Simulation summary

compound & symmetry & theory & result \\
\hline
Rb3AgI2 & Immm & DFT (PBEsol) & volume of the conventional unit cell 573.5 Å³; number of formula units Z 2; volume per atom 47.79 Å³ \\
PbAl2ZrO6 & P-3m1, no. 164 & r2SCAN meta-GGA & cell volume V 122.1 Å³; number of atoms in the cell 10 \\
potassium metagallate & I-42d, no. 122 & r2SCAN meta-GGA & cell volume (Z = 4) 240.8 Å³; volume per atom 15.05 Å³ \\
Sc5Ge3 & P63/mcm, no. 193 & r2SCAN meta-GGA & cell volume V 321.9 Å³; number of atoms in the cell 16 \\